Simulation summary

crystal & symmetry & system & theory & enthalpy of formation [eV per atom] \\
\hline
Y2Zr2N3 & C2/m & - & r2SCAN & -1.67 \\
MnNbZn$_{6}$ & P4/mmm, No. 123 & - & r2SCAN+rVV10 & -0.14 \\
RbCoOSe & P2$_{1}$, No. 4 & - & r2SCAN+rVV10 & -0.99 \\
Al$_{4}$GeSiTe$_{2}$ & I-4, No. 82 & - & r2SCAN+rVV10 & -0.21 \\
Ni$_{3}$RuSi$_{2}$ & P2$_{1}$/m, No. 11 & - & r2SCAN & -0.52 \\
BaCdZn$_{2}$ & R3m, No. 160 & - & r2SCAN & -0.21 \\
Cs2NaSc3F12 & R-3m & - & r2SCAN & -3.87 \\
Y$_{2}$CoIr$_{3}$Ga$_{4}$ & P-4m2, No. 115 & - & r2SCAN & -0.69 \\
YNi$_{0.762}$Pd$_{0.238}$Al & P-62m, No. 189 & random-alloy phase & r2SCAN & -0.66 \\
ZrMnGe$_{2}$ & P4/nmm, No. 129 & - & r2SCAN & -0.54 \\
ZnSnTe2 & R-3m & 2 + 2 superlattice & r2SCAN & -0.23 \\
Sr6SnSiO2 & P4/mmm & 2 + 2 superlattice & MACE-MPA-0 (machine-learned potential) & -1.46 \\